Simulation summary

| compound | symmetry | theory | remark | result |
|---|---|---|---|---|
| Ac3N3Br | R-3 | r2SCAN+rVV10 | - | electric field gradient (EFG) Vzz at bromine nuclei 2.73 ×10²¹ V/m²; (Vxx − Vyy)/Vzz at the Br site 0.00; Br NQCC (absolute value) 20.4 MHz; highest NQR transition frequency for Br 10.2 MHz |
| Rh7Ni | Fm-3m | r2SCAN | - | magnetic moment at the Ni site 1.15 Bohr magnetons |
| La2MgAg | P4/mmm | r2SCAN | - | free-carrier plasma energy without interband screening 3.62 eV; position of the lowest plasmon resonance 4.89 eV; spectral width of the transmission window above the plasmon 0.00 eV; Q_LSP (−ε′/ε″) at 633 nm 0.52; solar absorptivity of the opaque material 40 %; visible light transmittance of a 10 nm film 31 % |
| ZnNi5Co6 | P4/mmm | PBEsol | the magnetic order is undecided | maximum on-site magnetic moment 1.69 Bohr magnetons; magnetization 1.09 T; modulus of the electron spin polarization P(EF) 64 %; energy advantage of parallel spin alignment over the best alternative arrangement 3 meV per magnetic atom |